Simulation summary

r²SCAN predicts that full-Heusler MnPd2Sn has a unit cell volume (Z = 4) of 262.5 Å³ and a volume per atom of 16.40 Å³.
r²SCAN predicts that orthorhombic Fe2Ni3Pt3 (Pmmm, No. 47) has a volume of the unit cell (Z = 1) of 103.3 Å³.
r2SCAN+rVV10 predicts that hexagonal Cs2S2O6 (P63mc, No. 186) has a cell volume (20 atoms) of 384.6 Å³.
r2SCAN+rVV10 gives orthorhombic Ba2GeN (Pnma, No. 62) a cell volume (16 atoms) of 440.3 Å³.
MACE-MPA-0 (machine-learned potential) gives triclinic Ga4ScAl3O12 (P1, No. 1) a volume of the conventional unit cell (20 atoms) of 215.2 Å³.
vdW-DF3-opt2 predicts that cubic SiI4 (Pa-3, No. 205) has a volume of the conventional unit cell of 1610 Å³, a number of atoms in the cell of 40 and a volume per atom of 40.26 Å³.
r²SCAN predicts that rhombohedral Ge3Sn (R3m, No. 160) has a volume of the unit cell (hexagonal axes) of 310.3 Å³ and a number of formula units Z of 3.
LDA gives tetragonal Ca4Cd (I4/m, No. 87) a volume of the conventional unit cell of 339.8 Å³ and a number of formula units Z of 2.
MS0 predicts that Y2CuIn (Fm-3m) has a unit cell volume (Z = 4) of 384.4 Å³ and a volume per atom of 24.02 Å³.
r²SCAN gives tetragonal MnCrHf4Nb2N6 (P4mm, No. 99) a unit-cell volume of 163.7 Å³, a number of formula units Z of 1 and a volume per atom of 11.69 Å³.
r²SCAN predicts that tetragonal LaCuOSe (P4/nmm, No. 129) has a volume of the unit cell of 145.1 Å³, a number of formula units Z of 2 and a volume per atom of 18.14 Å³.
PET-OMat-S (machine-learned potential) gives orthorhombic AgAu3Cu2Ga4 (Amm2, No. 38) a volume of the unit cell (20 atoms) of 329.8 Å³ and a volume per atom of 16.49 Å³.